Computed values

[r2SCAN meta-GGA] ordered Zr0.5Ti1.5As [P4/mmm, tetragonal]: line resistivity at 8 nm linewidth and 300 K (square cross-section, r2SCAN) = 34.1 uOhm cm
[r2SCAN meta-GGA] RaSn3 [P6_3/mmc, hexagonal]: line resistivity at 8 nm linewidth and 300 K (square cross-section, r2SCAN) = 24.5 uOhm cm